Simulation summary

Compound, Space group, Theory, Result
Ga₂PSb, P4̄m2, PBEsol+D3(BJ), volume of the unit cell 94.63 Å³; number of formula units Z 1
TlFe₂S₂, Cmcm, r²SCAN, volume of the unit cell 392.6 Å³; number of formula units Z 4
Si₄GeC₃, P4̄3m, PBEsol, volume of the unit cell 100.8 Å³; number of atoms in the cell 8
RuPb₂, P4₂/mnm, PBEsol, volume of the unit cell 153.3 Å³; number of atoms in the cell 6
TaNbN₂, P3̄m1, SevenNet-l3i5 (machine-learned potential), volume of the unit cell 44.08 Å³; number of formula units Z 1; volume per atom 11.02 Å³
Sr2LaTaSe6, R-3, r²SCAN+D3(BJ)-ATM, volume of the unit cell (hexagonal axes) 890.8 Å³; number of atoms in the cell 30
K₆TeBr₄, Cmcm, r²SCAN+rVV10, volume of the unit cell 1651 Å³; number of formula units Z 4; volume per atom 37.52 Å³
SiGe, P6₃/mmc, PET-OMAD-S (machine-learned potential), volume of the unit cell 70.34 Å³; number of formula units Z 2; volume per atom 17.59 Å³
V2CrB6, P6/mmm, MACE-MPA-0 (machine-learned potential), volume of the unit cell (9 atoms) 69.21 Å³
InGe, I4̄m2, PBEsol, volume of the unit cell 88.47 Å³; number of atoms in the cell 4; volume per atom 22.12 Å³
SrSiAs₂, I4̄2d, PBEsol, volume of the unit cell (16 atoms) 394.4 Å³
In₂Ga₃P₂As₃, R3m, PET-OMAD-S (machine-learned potential), volume of the unit cell (hexagonal axes) 714.2 Å³; number of atoms in the cell 30; volume per atom 23.81 Å³
W₃Mo₂, C2/m, PBEsol, volume of the unit cell 155.4 Å³; number of formula units Z 2
CsCl-type NiMn, -, r²SCAN, volume of the unit cell 24.96 Å³; number of formula units Z 1
AuCu₅Sn₂, I4/mmm, PBEsol+D3(BJ), volume of the unit cell 225.8 Å³; number of atoms in the cell 16
SrHfO₃, C2/m, r²SCAN+D3(BJ)-ATM, volume of the unit cell (Z = 4) 299.9 Å³